crystal, symmetry, method, result
NbWAl10, P312, PET-OMat-S (machine-learned potential), cell volume V (Z = 1) 190.0 Å³
CsRbAu2, Fm-3m, rev-vdW-DF2, cell volume 577.1 Å³; number of atoms in the cell 16
cubic perovskite PbSnO3, Pm-3m, GGA-PBEsol, unit cell volume 67.85 Å³; number of atoms in the cell 5
Sc3Ga2N5, I4/mmm, GGA-PBE, volume of the unit cell 217.4 Å³; number of atoms in the cell 20